Simulation summary

## triclinic C₄H₁₀DyN₃O₁₂ [P-1]
r²SCAN+rVV10 shifted to the HSE06 gap results
static index of refraction (electronic only): 1.61
clamped-ion dielectric permittivity ε(∞): 2.60
index of refraction n for 589 nm light: 1.63
long-wavelength birefringence: 0.145
birefringence at 589 nm: 0.155
Vd: 52

## rhombohedral FrLuPo₂ [R-3m]
r²SCAN+rVV10 shifted to the HSE06 gap results
static index of refraction (electronic only): 2.71
clamped-ion dielectric permittivity ε(∞): 7.36
index of refraction n for 589 nm light: 3.21
long-wavelength birefringence: 0.082
birefringence at 589 nm: 0.042
threshold energy for direct absorption of 1 per micrometer: 1.95 eV

## AuPuBr6 [C2/m]
r²SCAN+rVV10 shifted to the HSE06 gap results
static index of refraction (electronic only): 2.34
clamped-ion dielectric permittivity ε(∞): 5.47
index of refraction n for 589 nm light: 2.58
long-wavelength birefringence: 0.077
birefringence at 589 nm: 0.325
threshold energy for direct absorption of 1 per micrometer: 1.21 eV

## Y3NS3 [Pnma]
r²SCAN shifted to the HSE06 gap results
static index of refraction (electronic only): 2.48
clamped-ion dielectric permittivity ε(∞): 6.15
index of refraction n for 589 nm light: 2.63
long-wavelength birefringence: 0.008
birefringence at 589 nm: 0.009
threshold energy for direct absorption of 1 per micrometer: 2.86 eV

## rhombohedral Rb₂K₂ZnBi₂ [R-3m]
r²SCAN shifted to the HSE06 gap + spin-orbit coupling results
static index of refraction (electronic only): 2.55
clamped-ion dielectric permittivity ε(∞): 6.52
index of refraction n for 589 nm light: 3.05
long-wavelength birefringence: 0.676
birefringence at 589 nm: 0.911
threshold energy for direct absorption of 1 per micrometer: 1.27 eV

## trigonal LaTiSbO₆ [P-31c]
r²SCAN shifted to the HSE06 gap results
static index of refraction (electronic only): 1.99
clamped-ion dielectric permittivity ε(∞): 3.95
index of refraction n for 589 nm light: 2.03
long-wavelength birefringence: 0.064
birefringence at 589 nm: 0.070
Vd: 32

## kukharenkoite-(La) (Ba₂La(CO₃)₃F)
r²SCAN shifted to the HSE06 gap results
static index of refraction (electronic only): 1.67
clamped-ion dielectric permittivity ε(∞): 2.80
index of refraction n for 589 nm light: 1.69
long-wavelength birefringence: 0.139
birefringence at 589 nm: 0.145
Vd: 72

## rhombohedral FrBiPo₂ [R-3m]
r²SCAN+rVV10 shifted to the HSE06 gap results
static index of refraction (electronic only): 3.78
clamped-ion dielectric permittivity ε(∞): 14.3
index of refraction n for 589 nm light: 4.63
long-wavelength birefringence: 0.562
birefringence at 589 nm: 0.374
threshold energy for direct absorption of 1 per micrometer: 1.01 eV

## LiBePO4 [I-4]
r²SCAN shifted to the HSE06 gap results
static index of refraction (electronic only): 1.57
clamped-ion dielectric permittivity ε(∞): 2.48
index of refraction n for 589 nm light: 1.58
long-wavelength birefringence: 0.005
birefringence at 589 nm: 0.005
Vd: 95

## monoclinic ThS₂Br₂ [C2/m]
r²SCAN+rVV10 shifted to the HSE06 gap results
static index of refraction (electronic only): 2.09
clamped-ion dielectric permittivity ε(∞): 4.35
index of refraction n for 589 nm light: 2.16
long-wavelength birefringence: 0.134
birefringence at 589 nm: 0.150
Vd: 21

## Er2Te5O13 [P-1]
r²SCAN+rVV10 shifted to the HSE06 gap results
static index of refraction (electronic only): 2.09
clamped-ion dielectric permittivity ε(∞): 4.35
index of refraction n for 589 nm light: 2.15
long-wavelength birefringence: 0.060
birefringence at 589 nm: 0.069
Vd: 25

## triclinic C₉H₁₂LiNO₃ [P-1]
r²SCAN+rVV10 shifted to the HSE06 gap results
static index of refraction (electronic only): 1.65
clamped-ion dielectric permittivity ε(∞): 2.72
index of refraction n for 589 nm light: 1.67
long-wavelength birefringence: 0.208
birefringence at 589 nm: 0.230
Vd: 37

## neptunite (KNa₂LiFe₂Ti₂Si₈O₂₄)
r²SCAN+U shifted to the HSE06 gap results
static index of refraction (electronic only): 1.74
clamped-ion dielectric permittivity ε(∞): 3.01
index of refraction n for 589 nm light: 1.77
long-wavelength birefringence: 0.057
birefringence at 589 nm: 0.076
threshold energy for direct absorption of 1 per micrometer: 2.69 eV

## thortveitite-type Co₂As₂O₇
r²SCAN+U shifted to the HSE06 gap results
static index of refraction (electronic only): 1.86
clamped-ion dielectric permittivity ε(∞): 3.45
index of refraction n for 589 nm light: 1.89
long-wavelength birefringence: 0.020
birefringence at 589 nm: 0.022
Vd: 35

## C12H9Cl3INO [P-1]
r²SCAN+rVV10 shifted to the HSE06 gap results
static index of refraction (electronic only): 1.82
clamped-ion dielectric permittivity ε(∞): 3.31
index of refraction n for 589 nm light: 1.87
long-wavelength birefringence: 0.240
birefringence at 589 nm: 0.270
Vd: 22

## trigonal Sr₂SnSe₃ [P-3m1]
r²SCAN+rVV10 shifted to the HSE06 gap results
static index of refraction (electronic only): 2.67
clamped-ion dielectric permittivity ε(∞): 7.12
index of refraction n for 589 nm light: 2.98
long-wavelength birefringence: 0.045
birefringence at 589 nm: 0.040
threshold energy for direct absorption of 1 per micrometer: 2.30 eV

## cubic Fr₂KLaI₆ [Fm-3m]
r²SCAN+rVV10 shifted to the HSE06 gap results
static index of refraction (electronic only): 1.82
clamped-ion dielectric permittivity ε(∞): 3.31
index of refraction n for 589 nm light: 1.88
Vd: 21
threshold energy for direct absorption of 1 per micrometer: 4.46 eV
computed optical absorption onset relative to Eg: 0.07 eV

## Cs2AgPu3O12 [R-3m]
r²SCAN shifted to the HSE06 gap results
static index of refraction (electronic only): 2.32
clamped-ion dielectric permittivity ε(∞): 5.36
index of refraction n for 589 nm light: 2.65
long-wavelength birefringence: 0.069
birefringence at 589 nm: 0.247
threshold energy for direct absorption of 1 per micrometer: 2.03 eV

## Ba3TeO4Cl2 [Amm2]
r²SCAN shifted to the HSE06 gap results
static index of refraction (electronic only): 1.83
clamped-ion dielectric permittivity ε(∞): 3.35
index of refraction n for 589 nm light: 1.86
long-wavelength birefringence: 0.091
birefringence at 589 nm: 0.098
Vd: 37

## trigonal K₂Pa(PO₄)₂ [P-3]
r²SCAN shifted to the HSE06 gap results
static index of refraction (electronic only): 1.57
clamped-ion dielectric permittivity ε(∞): 2.45
index of refraction n for 589 nm light: 1.58
long-wavelength birefringence: 0.009
birefringence at 589 nm: 0.008
Vd: 60

## rhombohedral RbAg₂InBr₆ [R3]
r²SCAN+rVV10 shifted to the HSE06 gap results
static index of refraction (electronic only): 1.98
clamped-ion dielectric permittivity ε(∞): 3.94
index of refraction n for 589 nm light: 2.07
long-wavelength birefringence: 0.006
birefringence at 589 nm: 0.004
threshold energy for direct absorption of 1 per micrometer: 2.94 eV

## rhombohedral Ba₂EuTaO₆ [R-3]
r²SCAN shifted to the HSE06 gap results
static index of refraction (electronic only): 1.94
clamped-ion dielectric permittivity ε(∞): 3.76
index of refraction n for 589 nm light: 1.97
long-wavelength birefringence: 0.005
birefringence at 589 nm: 0.004
Vd: 36

## monoclinic Ac(OH)₂I [P2₁/m]
r²SCAN shifted to the HSE06 gap + spin-orbit coupling results
static index of refraction (electronic only): 1.97
clamped-ion dielectric permittivity ε(∞): 3.89
index of refraction n for 589 nm light: 2.02
long-wavelength birefringence: 0.047
birefringence at 589 nm: 0.048
Vd: 31

## cubic Cs₂MgFe(CN)₆ [Fm-3m]
r²SCAN shifted to the HSE06 gap results
static index of refraction (electronic only): 1.74
clamped-ion dielectric permittivity ε(∞): 3.02
index of refraction n for 589 nm light: 1.77
Vd: 38
threshold energy for direct absorption of 1 per micrometer: 6.05 eV
computed optical absorption onset relative to Eg: 0.23 eV